At the r²SCAN level, O in place of As at the interface of ErAs(001) on GaAs(001), ending in As (0.78×10¹⁴ per cm²) (remark: the reference site may not be converged; an idealized interface; this method failed its lab check on Si and Ge) shows a segregation energy E$_{seg}$ from the GaAs interior of -2.78 eV and a segregation energy E$_{seg}$ from the ErAs interior of -1.10 eV. According to HSE, Te in place of Ge or Si at the interface of Si0.5Ge0.5 on Si(110) (1.19×10¹⁴ per cm²) (remark: the alloy is an ordered stand-in) has a solute segregation energy ΔE$_{seg}$ referenced to a bulk-like site in Si of -0.04 eV, a segregation energy E$_{seg}$ from the Si$_{0.5}$Ge$_{0.5}$ interior of 0.01 eV and an impurity energy in bulk Si$_{0.5}$Ge$_{0.5}$ relative to bulk silicon of -0.05 eV. According to HSE, Si→As substitution at the PtSi(110)/Si(111) junction interface (1.3×10¹⁴ atoms/cm²) (remark: a nearly equal site gives another shift; an idealized interface; the same calculation in r2SCAN failed its lab check) has a solute segregation energy ΔE$_{seg}$ referenced to a bulk-like site in Si of -0.55 eV, a segregation energy E$_{seg}$ from the PtSi interior of -1.14 eV, an impurity energy in bulk PtSi relative to bulk silicon of 0.59 eV and a change in electron barrier height upon doping of -0.45 eV. At the HSE level, interstitial Cl at the Si$_{0.75}$Ge$_{0.25}$/Si(110) interface (1.19×10¹⁴ atoms/cm²) (remark: the alloy is an ordered stand-in) shows a solute segregation energy ΔE$_{seg}$ referenced to a bulk-like site in Si of -0.11 eV, a segregation energy E$_{seg}$ from the Si$_{0.75}$Ge$_{0.25}$ interior of -0.03 eV and an impurity energy in bulk Si$_{0.75}$Ge$_{0.25}$ relative to bulk silicon of -0.08 eV. At the r²SCAN level, B in place of Si at the interface of C54-TiSi2(311) on Si(111) (0.43×10¹⁴ per cm²) (remark: another sort of site lies lower; a nearly equal site gives another shift; the contact is strongly strained; the reference site may not be converged; an idealized interface; this method failed its lab check) shows a solute segregation energy ΔE$_{seg}$ referenced to a bulk-like site in Si of -0.54 eV and an impurity segregation energy at the interface with respect to bulk TiSi$_2$ (C54) of -1.62 eV. At the HSE level, interfacial Ni_Ti in TiSi(101)/Si(001) (1.69×10¹⁴ atoms/cm²) (remark: another sort of site lies lower; a lone dopant may differ; an idealized interface; the same calculation in r2SCAN failed its lab check) shows a segregation energy E$_{seg}$ from the TiSi interior of -0.22 eV and a change in electron barrier height upon doping of 0.12 eV. According to r²SCAN, Si→Se substitution at the NiSi(101)/Si(111) junction interface (0.97×10¹⁴ atoms/cm²) (remark: an idealized interface; this method failed its lab check) has a solute segregation energy ΔE$_{seg}$ referenced to a bulk-like site in Si of -2.65 eV, a segregation energy E$_{seg}$ from the NiSi interior of -2.54 eV and a change in electron barrier height upon doping of -0.07 eV.